DFT results

With r²SCAN+rVV10, we obtain for Rb2AgAuBr6 (space group I4/mmm, no. 139) a cell volume (20 atoms) of 637.8 Å³ and a volume per atom of 31.89 Å³. Calculations on SiCN2 (space group Pmn21, no. 31) with PET-MAD-S 1.6 (machine-learned potential) yield a cell volume (8 atoms) of 71.29 Å³ and a volume per atom of 8.911 Å³. Calculations on cubic PbTiO3 (space group Pm-3m) with r²SCAN yield a volume of the conventional unit cell of 61.14 Å³, a number of formula units Z of 1 and a volume per atom of 12.23 Å³. Calculations on Sn2ZnSe3 (space group P-3m1, no. 164) with PET-OMAD-S (machine-learned potential) yield a volume of the unit cell (Z = 1) of 140.2 Å³.